Simulation summary

DFT-r2SCAN run on V₃PdAu (No. 107) finished: energy above hull = 0.0 meV/atom, cohesive energy = 4.49 eV/atom, states at Fermi level = 0.77 per eV per atom, unenhanced Sommerfeld coefficient = 9.10 mJ/(mol K²), density = 10.38 g/cm³, formation energy with spin-orbit coupling = -0.194 eV/atom
DFT-PBEsol run on NiAs-type NiTe finished: entropy at 298.15 K = 77.30 J/(mol K); vs experiment: standard entropy = 19.13 cal/(mol K) (NiAs type, 298 K)
DFT-r2SCAN run on Mg3InAl (Pnma) finished: energy above hull = 35 meV/atom, cohesive energy = 2.28 eV/atom, states at Fermi level = 0.36 per eV per atom, unenhanced Sommerfeld coefficient = 4.20 mJ/(mol K²), density = 3.40 g/cm³
r2SCAN+rVV10 run on HgIn₄Te₃ (No. 13) finished: vibrational entropy (50 K) = 99.2 J/(mol K), vibrational entropy (100 K) = 210.4 J/(mol K), vibrational entropy (200 K) = 340.8 J/(mol K), vibrational entropy (298 K) = 418.4 J/(mol K), vibrational entropy (600 K) = 557.6 J/(mol K), vibrational entropy (1000 K) = 659.2 J/(mol K)
DFT-r2SCAN run on Ba2YCu4O8 (Cmmm) finished: isochoric heat capacity (50 K) = 61 J/(mol K), isochoric heat capacity (100 K) = 154 J/(mol K), isochoric heat capacity (200 K) = 264 J/(mol K), isochoric heat capacity (298 K) = 314 J/(mol K), isochoric heat capacity (600 K) = 357 J/(mol K), isochoric heat capacity (1000 K) = 368 J/(mol K); vs experiment: heat capacity = 321 J/(mol K) (298 K, approximate value)
r2SCAN+U run on Fe₁₀O₁₁ (No. 2) finished: vibrational entropy (50 K) = 17 J/(mol K), vibrational entropy (100 K) = 92 J/(mol K), vibrational entropy (200 K) = 279 J/(mol K), vibrational entropy (298 K) = 437 J/(mol K), vibrational entropy (600 K) = 766 J/(mol K), vibrational entropy (1000 K) = 1027 J/(mol K)
DFT-r2SCAN run on Y4FeAl (C2/m) finished: energy above hull = 87 meV/atom, cohesive energy = 4.21 eV/atom, states at Fermi level = 0.69 per eV per atom, unenhanced Sommerfeld coefficient = 9.72 mJ/(mol K²), density = 4.61 g/cm³
DFT-r2SCAN run on Sc5In (Amm2) finished: energy above hull = 90 meV/atom, cohesive energy = 3.92 eV/atom, states at Fermi level = 0.94 per eV per atom, unenhanced Sommerfeld coefficient = 13.26 mJ/(mol K²), density = 3.90 g/cm³
r2SCAN+rVV10 run on linarite (PbCu(SO₄)(OH)₂) finished: isochoric heat capacity (50 K) = 44 J/(mol K), isochoric heat capacity (100 K) = 84 J/(mol K), isochoric heat capacity (200 K) = 134 J/(mol K), isochoric heat capacity (298 K) = 168 J/(mol K), isochoric heat capacity (600 K) = 222 J/(mol K), isochoric heat capacity (1000 K) = 246 J/(mol K)
r2SCAN+rVV10 run on Ag₂CuTaTe₄ (No. 111) finished: isochoric heat capacity (50 K) = 91.2 J/(mol K), isochoric heat capacity (100 K) = 152.8 J/(mol K), isochoric heat capacity (200 K) = 185.6 J/(mol K), isochoric heat capacity (298 K) = 192.8 J/(mol K), isochoric heat capacity (600 K) = 197.6 J/(mol K), isochoric heat capacity (1000 K) = 199.2 J/(mol K)
DFT-r2SCAN run on MnAu₄Al (No. 12) finished: energy above hull = 0.0 meV/atom, cohesive energy = 3.73 eV/atom, states at Fermi level = 0.25 per eV per atom, unenhanced Sommerfeld coefficient = 3.48 mJ/(mol K²), density = 14.52 g/cm³, formation energy with spin-orbit coupling = -0.329 eV/atom
DFT-r2SCAN run on CaAl₃ (No. 59) finished: energy above hull = 56 meV/atom, cohesive energy = 3.43 eV/atom, states at Fermi level = 0.36 per eV per atom, unenhanced Sommerfeld coefficient = 3.40 mJ/(mol K²), density = 2.35 g/cm³
PBEsol+DMFT run on TiPdAu₂ (No. 59), (100) facet, film 9.4 angstroms in thickness finished: electronic heat capacity coefficient γ = 9.960 mJ/(mol K²)
PBEsol+DMFT run on NbTe4 (P4/mcc), -1.5% biaxial strain in the (100) plane finished: electronic heat capacity coefficient γ = 3.410 mJ/(mol K²)
DFT-r2SCAN run on La₄Pt₃ (No. 167) finished: energy above hull = 0.0 meV/atom, cohesive energy = 5.81 eV/atom, states at Fermi level = 0.82 per eV per atom, unenhanced Sommerfeld coefficient = 13.58 mJ/(mol K²), density = 9.70 g/cm³, formation energy with spin-orbit coupling = -1.094 eV/atom
DFT-r2SCAN run on Cu3SnSe2S2 (C2) finished: energy above hull = 3 meV/atom, cohesive energy = 3.63 eV/atom, states at Fermi level = 0.48 per eV per atom, unenhanced Sommerfeld coefficient = 9.12 mJ/(mol K²), density = 5.33 g/cm³, formation energy with spin-orbit coupling = -0.385 eV/atom